First-principles data

amorphous Hf48Nb22La20Ba10 oxide
functional: r2SCAN+rVV10
remark: a learned potential made the glass
vibrational entropy S_vib at 300 K: 2.68 k_B per atom
E_ZPE: 63.4 meV atom⁻¹